{"compound": "MoNiO₃", "space_group": "#6", "method": "r2SCAN+U", "formation energy per atom [eV atom⁻¹]": -1.69}
{"compound": "PbSnTe₂", "space_group": "#166", "method": "r²SCAN", "atomic volume [Å³/atom]": 33.7}
{"compound": "IrVZr", "space_group": "#74", "method": "r²SCAN", "Fermi-level DOS including spin-orbit effects [per eV per atom]": 0.62, "spin-orbit-corrected cohesive energy E_coh [eV atom⁻¹]": 6.29}
{"compound": "Hg₂LaZn", "space_group": "#225", "method": "PBEsol", "average DOS within approximately ±0.4 eV of the Fermi level [states/eV per atom]": 0.412}
{"compound": "Bi₁₁La₁₃O₂₄Se₁₂", "space_group": "#38", "system": "(122)-oriented surface", "method": "r²SCAN", "surface energy per unit area [J/m^2]": 0.69}
{"compound": "CCaO₅Te", "space_group": "#61", "method": "r2SCAN shifted to the HSE06 gap", "refractive index n along [100] at λ = 589 nm": 1.85, "refractive index n_b at 589 nm": 1.95, "real part of the refractive index for E ∥ c at 589 nm": 1.91, "experimental value": "refractive index = 1.85 (mroseite, at 589 nm, middle principal value)"}
{"compound": "Ag₃S₄Ti", "space_group": "#215", "system": "on the lattice of TiAg3Se4", "method": "HSE06", "calculated E_g [eV]": 0.00}
{"compound": "CaHfS3", "space_group": "Pnma", "system": "La on Ca's site", "method": "HSE06", "ε(0/+1) − E_v [eV]": 2.34, "E_c − ε(0/+1) [eV]": 0.00}
{"compound": "Mg4Ir2AlSi", "space_group": "P-6m2", "method": "r²SCAN", "unscreened free-electron (Drude) plasma energy [eV]": 5.18, "minimum unscreened plasma energy over polarizations [eV]": 1.82, "energy of the lowest-lying plasmon [eV]": 16.21, "solar absorptance α_s (opaque) [%]": 48, "daylight transmittance of a 10 nm film [%]": 32, "width of the hyperbolic frequency range [eV]": 0.06}
{"compound": "MnSe₃Ti", "space_group": "#11", "method": "r2SCAN+rVV10", "maximum integrated spin magnetization within an atomic sphere [μB]": 4.22}
{"compound": "Cu₂PtSn₂", "space_group": "#187", "method": "HSE03", "average DOS within approximately ±0.2 eV of the Fermi level [states/eV per atom]": 0.241}
{"compound": "As₂SeY₃", "space_group": "#71", "system": "spin-orbit: if heavy", "method": "r²SCAN", "lowest principal value of ρ_e-ph at 300 K from r2SCAN with any correction for spin-orbit interaction [μΩ-cm]": 16.32, "resistivity along the most resistive direction divided by that along the least resistive (r²SCAN, any spin-orbit correction included)": 1.07, "phonon-limited resistivity at 77 K from the Ziman formula (r2SCAN, including any spin-orbit correction) [μΩ-cm]": 2.40, "temperature coefficient of the phonon-limited resistivity at 300 K (r2SCAN, with any spin-orbit correction) [% per K]": 0.365, "r2SCAN Drude scattering time τ of electrons at 300 K, including any SOC correction [fs]": 15.9, "plasma frequency (r2SCAN, with any SOC correction) [eV]": 4.26}